DFT results

crystal, space group, theory, result
MoNbSi, "P-62m, hexagonal", r²SCAN, volume of the unit cell 138.3 Å³; number of atoms in the cell 9
Pb4Zn4Se7Te, P3m1, GGA-PBEsol, volume of the unit cell 470.8 Å³; number of formula units Z 1